DFT results

According to r2SCAN, quasi-harmonic to first order, at constant pressure, with the electrons' part, if any, ScSnSbO6 (space group Cmmm) has a heat capacity at constant pressure at 300 K (r2SCAN) of 166.5 J/(mol K).
According to r2SCAN+rVV10, quasi-harmonic to first order, at constant pressure, with the electrons' part, if any, Sr2MnAs2 (space group Ibam) has a heat capacity at constant pressure at 300 K (r2SCAN) of 122.0 J/(mol K).
According to r2SCAN, quasi-harmonic to first order, at constant pressure, with the electrons' part, if any, Pd2As (space group Cmc21, orthorhombic) has a heat capacity at constant pressure at 300 K (r2SCAN) of 73.2 J/(mol K).
According to r2SCAN, quasi-harmonic to first order, at constant pressure, with the electrons' part, if any, Mg3MoO6 (space group R3) has a heat capacity at constant pressure at 300 K (r2SCAN) of 187 J/(mol K).
According to r2SCAN, quasi-harmonic to first order, at constant pressure, with the electrons' part, if any, HfSiO4 (space group I41/amd) has a heat capacity at constant pressure at 300 K (r2SCAN) of 100.2 J/(mol K).
At the r2SCAN, quasi-harmonic to first order, at constant pressure, with the electrons' part, if any level, Hf3GeO8 (space group I-42m, tetragonal) shows a heat capacity at constant pressure at 300 K (r2SCAN) of 224 J/(mol K).
At the r2SCAN, quasi-harmonic to first order, at constant pressure, with the electrons' part, if any level, Sr4Re6O19 (space group P-3m1, trigonal) shows a heat capacity at constant pressure at 300 K (r2SCAN) of 577 J/(mol K).
At the r2SCAN, quasi-harmonic to first order, at constant pressure, with the electrons' part, if any level, MgNiZn (space group Cmcm, orthorhombic) shows a heat capacity at constant pressure at 300 K (r2SCAN) of 72.3 J/(mol K).